Computed values

According to r2SCAN, InAgLa2S5 (space group Cmc2_1) has a m_e*[100] of 0.40 mₑ, a conduction-band effective mass along c of 0.48 mₑ and an effective electron mass in the b direction of 0.98 mₑ.